First-principles data

Ag$_5$Pt$_3$ (Cmmm) was studied in GGA-PBEsol, where its cell volume V (Z = 2) equals 254.4 Å³.